Crystal, Symmetry, Theory, Result
C2/m Al2O3(100) on I-42d AgGaS2(101), -, r²SCAN+rVV10 with HSE06 band edges, valence band offset of Al2O3 with respect to AgGaS2 -2.66 eV; conduction band offset of Al2O3 with respect to AgGaS2 1.70 eV
Y3Ni6Sn5, Immm, r2SCAN meta-GGA, 4d orbital population per Y atom (occupied states) 2.2; occupied Y 4d band centre relative to E_F -2.62 eV; 3d orbital population per Ni atom (occupied states) 8.9; occupied Ni 3d band centre relative to E_F -1.81 eV; 5s orbital population per Sn atom (occupied states) 1.4; occupied Sn 5s band centre relative to E_F -8.02 eV
CaVTeO6, P-31c, r2SCAN meta-GGA, paramagnetic Curie–Weiss temperature -21 K
BaZnMnF6, P312, r²SCAN+U, effective mass of holes in the a–b plane 28 m_e
CuZrF6, P-1, PBE0-1/3, largest on-site spin moment 0.882 μB
FeB-type MnB, Pnma, r2SCAN meta-GGA, avg. Bader vol. (Mn) 8.9 Å3; avg. Bader vol. (B) 7.8 Å3
MnOF, R-3m, r²SCAN+U, "effective mass of holes in the a–b plane 1.6 m_e; c-axis hole mass m_h,c 12 m_e"
(NH4)2VOF4, Pna21, r²SCAN+U+rVV10, ΔE_hull 8 meV atom⁻¹; density 2.36 g cm⁻³